Simulation summary

With SevenNet-l3i5 (machine-learned potential), we obtain for MgCd2Ca2HgO6 in No. 8 a volume of the unit cell of 379.0 Å³, a number of formula units Z of 2 and a volume per atom of 15.79 Å³.

With DFT-PBEsol, we obtain for Bi3RhZrIr3O14 in No. 166 a volume of the unit cell (hexagonal axes, 66 atoms) of 792.7 Å³.